With DFT (PBEsol), we obtain for tetragonal H2 Pd1 Rb2 in #139 a unit cell volume (10 atoms) of 227.5 Å³.
Calculations on monoclinic Hf1 Si4 Ti3 in #6 with PET-MAD-S 1.6 (machine-learned potential) yield a unit cell volume of 123.0 Å³ and a number of formula units Z of 1.
With r2SCAN meta-GGA, we obtain for rhombohedral Co16 La2 V1 in #160 a unit cell volume (hexagonal axes, 57 atoms) of 755.2 Å³ and a volume per atom of 13.25 Å³.
Calculations on orthorhombic Ca1 Ni2 O4 in #57 with r2SCAN+U yield a unit cell volume of 282.8 Å³ and a number of atoms in the cell of 28.
With r2SCAN meta-GGA, we obtain for monoclinic Br1 Cl1 Cu2 I4 in #6 a unit cell volume of 253.5 Å³, a number of formula units Z of 1 and a volume per atom of 31.68 Å³.
Calculations on CaY2Au2CuIn3 in Amm2 with r2SCAN meta-GGA yield a unit cell volume of 399.5 Å³ and a number of formula units Z of 2.
With rev-vdW-DF2, we obtain for monoclinic S1 Se1 Sn4 Te2 in #6 a unit cell volume of 235.3 Å³, a number of formula units Z of 1 and a volume per atom of 29.42 Å³.
Calculations on trigonal H1 N1 Pb2 in #164 with HISS+SOC yield a unit cell volume (4 atoms) of 68.63 Å³.